cubic HfO2(110) (distorted by relaxation)/Fe(110) by r²SCAN+rVV10 (remark: this method missed its lab check) → bulk-crystal DC dielectric constant of the film material in the thickness direction 31.9, high-frequency relative permittivity ε∞ of the film's bulk crystal along the interface normal 4.93
K2VS3 (P-1) by r²SCAN+rVV10 → formation energy from the elements -1.38 eV/atom
AuSnSb (No. 215) by PBEsol+D3(BJ) (remark: doubtful) → electronic density of states near the Fermi level (within about 0.4 eV) 0.348 states/eV per atom
As2Se3 (No. 12) by HSE06+D3(BJ) → calculated Eg 0.98 eV; vs observed: As2Se3 (amorphous): optical gap 1.76 eV (298 K, Tauc gap)
Ba3Co2O8 (No. 166) by r²SCAN+U → E_hull 132 meV atom⁻¹, density ρ 5.47 g/cm³
Al3Y3AgCuHg (No. 174) by DFT (LDA) → calculated Eg 0.00 eV
TlGe2VBr8 (No. 147) by r²SCAN+U+rVV10 → me* 46.00 m₀
FeSnSbO6 (No. 102) by r²SCAN+U → maximum spin moment within an atomic sphere 4.06 μ_B, stabilization energy of the best altermagnetic state over the best competing magnetic state -8.4 meV per magnetic atom
CsTl2InF6 (R-3m) by hybrid DFT (HSE06) → calculated Eg 5.63 eV
HfZrRuCo (No. 216), (110) surface, 6.7 Å thick film by DFT (r2SCAN) → average nearest-neighbor distance 2.715 angstrom, extent of the slab's atomic coordinates along the surface normal 4.646 angstrom, minimum distance between any two atoms 2.636 angstrom
NbMnAu2 (No. 123) by DFT (r2SCAN) → elastic stiffness C11 203 GPa, elastic stiffness C12 109 GPa, elastic stiffness C13 132 GPa, elastic stiffness C33 216 GPa, elastic stiffness C44 88.9 GPa, elastic stiffness C66 40.4 GPa
ThMgAl44Si14 (No. 75) by DFT (r2SCAN) → formation energy from the elements 0.14 eV/atom
NiMnPtO5 (No. 2) by r²SCAN+U → maximum on-site magnetic moment 2.50 μ_B, net magnetization 0.00 T, energetic preference for ferromagnetism over the lowest-lying alternative ordering -16.7 meV per magnetic atom
Rb2LiPuF6 (Fm-3m) by r²SCAN+U → unsigned on-site spin magnetic moment (Pu, w/ SOC) 4.20 μ_B, total spin mag. moment incl. SO coupling 4.86 μB per formula unit
VRuAs (No. 216) by DFT (r2SCAN) → E_hull 0.0 meV atom⁻¹, cohesive energy per atom 5.08 eV/atom, density ρ 7.93 g/cm³
Ta2NbCN2 (No. 6) by DFT (r2SCAN) → formation energy from the elements -1.03 eV/atom